Calculated properties

When AlInPAs in Cm, #8 is calculated with DFT-PBEsol, the average volume per atom is 24.1 Å³ per atom.